DFT results

Y2S2Te in P-3m1 by DFT-PBEsol => low-frequency dielectric constant 16.9
Sr3SnAs4 (strontium tin arsenide) in Pnma, carbon-for-arsenic substitution, 8d site (0.13, 0.53, 0.96) by r2SCAN+rVV10 with HSE06 band edges => no. of unpaired electrons for defect charge +1 0.00, no. of unpaired electrons for defect charge 0 1, no. of unpaired electrons for defect charge -1 0.00